First-principles data

Task: estimate the r2SCAN result for the (010) surface of CrNiAs2 (Pnnm) (ending in 2 As over Cr2Ni2, 2 As, 2 As and Cr2Ni).
Answer: work function Φ 4.95 eV

Task: estimate the r2SCAN result for ZnNbTi2N (No. 123).
Answer: DOS(EF) 0.28 per eV per atom

Q: What does r2SCAN+rVV10 give for Pt3Ba8S (No. 166)?
A: The stiffness coefficient c11 is 34.7 GPa, the stiffness coefficient c12 is 13.5 GPa, the stiffness coefficient c13 is 8.9 GPa, the stiffness coefficient c33 is 21.9 GPa, the stiffness coefficient c44 is 3.3 GPa and the stiffness coefficient c14 is 1.4 GPa.

Task: estimate the r2SCAN result for Sr3O6P (No. 36).
Answer: modulus of elasticity in shear 27.5 GPa, modulus of elasticity in tension 71.7 GPa, Poisson ratio (ν) 0.30, density 4.03 g/cm3, bulk modulus 59.0 GPa and universal anisotropy 0.85

Task: estimate the HISS result for D03 Fe3Ge (remark: doubtful: the run may have ended in a false, metastable or unconverged electronic or spin state).
Answer: minimum optical phonon frequency ω_min at the Γ point (imaginary modes negative) 163.8 cm-1

Task: estimate the r2SCAN's bands fitted to HSE06's (with spin-orbit coupling) result for OsSi2 (No. 64) (temperature: 900, bands: hse06, carriers: electrons, doping: 19).
Answer: bandgap of the input band structure (HSE06 with SOC) 1.39 eV

Q: What does r2SCAN give for Ti4CN (P2/m)?
A: The lightness (L*) is 73, the CIELAB a* is 1, the b* value is 5 and the chroma C* is 5.

Q: What does PBEsol give for the (110) surface of Ta2Nb2Mn (I4/mmm) (8.9 Å film)?
A: The DOS within ~0.2 eV of EF is 1.086 states/eV per atom.

Q: What does r2SCAN give for Sn3Pd2RhYLa2 (No. 38)?
A: The Rh–Sn nearest-neighbor distance is 2.77 angstrom, the Pd–Sn nearest-neighbor distance is 2.87 angstrom, the Y–Rh nearest-neighbor distance is 3.02 angstrom and the La–Pd nearest-neighbor distance is 3.09 angstrom.

Task: estimate the r2SCAN result for Pd2PuLaAs2O2 (No. 99).
Answer: number of 5f electrons per plutonium atom in filled states 5.2, mean energy of the filled plutonium 5f states measured from the Fermi level -0.94 eV, number of 4d electrons per palladium atom in filled states 9.2, mean energy of the filled palladium 4d states measured from the Fermi level -3.73 eV, number of 4s electrons per arsenic atom in filled states 1.6 and mean energy of the filled arsenic 4s states measured from the Fermi level -11.59 eV

Task: estimate the DD-r2SCANH result for AgBC4N4 (No. 215).
Answer: calculated Eg (direct) 8.615 eV

Task: estimate the r2SCAN result for VMgCuO4 (No. 63).
Answer: optical permittivity ε_opt 5.44, ionic dielectric constant ε_ion 6.85, refractive index (RI) 2.33, birefringence δ 0.730, R (below Eg) 0.160 and clamped-ion polarisability 10.9 Å³ per formula unit

Q: What does r2SCAN with HSE06 band edges give for substitutional bismuth on the zinc site (Bi_Zn) in GaInZnO4 (No. 160) (growth conditions most conducive to defect formation) (remark: further charges may be stable)?
A: The defect formation energy of the +3 charge state for EF at the valence band edge is -3.19 eV, the defect formation energy of the +2 charge state for EF at the valence band edge is -2.55 eV, the defect formation energy of the +1 charge state for EF at the valence band edge is -1.41 eV and the defect formation energy of the 0 charge state for EF at the valence band edge is 1.57 eV.

Q: What does r2SCAN + SOC give for GaCdSbSe (No. 160) (remark: The undoped crystal's own electrons and holes change the coefficient by 10 μV/K or more up to 10¹⁸ per cm³ at 600 K and up to 10¹⁸ at 900 K, and the second set's often at heavier doping and lower temperature too. Those values hang on the gap, and on giving electrons and holes the same relaxation time. r2SCAN usually makes a gap too narrow. HSE06 gives these bands a gap of 0.74 eV)?
A: The S_undoped(300 K) is -288 μV/K, the S_undoped(600 K) is -194 μV/K and the S_undoped(900 K) is -150 μV/K.

Task: estimate the r2SCAN result for V12FeSi3 (Pmmm).
Answer: average volume of vanadium atoms by Bader partitioning 11.2 Å³, average volume of iron atoms by Bader partitioning 15.9 Å³ and average volume of silicon atoms by Bader partitioning 17.5 Å³

Q: What does r2SCAN give for BaYZn2Ge2 (P63/mmc)?
A: The electric field gradient (EFG) Vzz at zinc nuclei is 5.79 ×10²¹ V/m², the electric field gradient asymmetry η at the zinc nucleus is 0.00, the unsigned quadrupole coupling constant (QCC) of Zn is 17.1 MHz, the highest-frequency Zn NQR line is 5.12 MHz, the electric field gradient (EFG) Vzz at germanium nuclei is -1.53 ×10²¹ V/m² and the electric field gradient asymmetry η at the germanium nucleus is 0.00.

Q: What does HSE06 + SOC give for electrons in BiLaBa2O6 (No. 12)?
A: The maximum PF/τ at 300 K with a Seebeck coefficient of at least 100 μV/K in magnitude is 3.0 ×10¹⁰ W/(m K² s) and the maximum PF/τ at 600 K with a Seebeck coefficient of at least 100 μV/K in magnitude is 19 ×10¹⁰ W/(m K² s).

Q: What does r2SCAN give for Cs2CeNp3O12 (R-3m)?
A: The m*_DOS (electrons) is 29 mₑ, the effective density of states in the conduction band at 300 K is 3.9e+21 cm^-3, the ΔE to next CB (same spin) is 0.13 eV, the energy separation to the opposite-spin conduction band minimum is 0.01 eV, the density-of-states mass md* for holes is 22 mₑ and the effective valence band density of states (300 K) is 2.6e+21 cm^-3.

Q: What does HSE06 + SOC give for In0.8125Ga0.1875As0.6875P0.3125/In0.3125Al0.6875As0.9375P0.0625 on In0.3125Al0.6875As0.9375P0.0625(001)?
A: The electron barrier from the first layer into the second layer is 0.818 eV, the hole barrier from the first layer into the second layer is 0.363 eV, the calculated energy gap of the first layer is 0.750 eV and the calculated energy gap of the second layer is 1.93 eV.

Q: What does r2SCAN give for Ti2Sr2Ba2Se7S (No. 1) (remark: doubtful)?
A: The directionally averaged hole effective mass (harmonic mean) is 1.251 mₑ.

Task: estimate the r2SCAN result for V4Ni2P3 (Amm2).
Answer: electric field gradient (EFG) Vzz at nickel nuclei 0.93 ×10²¹ V/m², electric field gradient asymmetry η at the nickel nucleus 0.46, unsigned quadrupole coupling constant (QCC) of Ni 3.65 MHz and highest-frequency Ni NQR line 1.89 MHz

Task: estimate the PBEsol result for BiMgCa (No. 139).
Answer: E_form -0.64 eV per atom

Q: What does r2SCAN+rVV10 give for Ta(110) on CaO(001) (rock salt structure)?
A: The interface distance d_int is 2.50 angstrom.

Q: What does r2SCAN give for PdRh6Ni2 (No. 12)?
A: The 3d-projected local density of states at the Fermi level per eV per nickel atom is 1.26, the 4d-projected local density of states at the Fermi level per eV per rhodium atom is 1.56 and the 4d-projected local density of states at the Fermi level per eV per palladium atom is 0.75.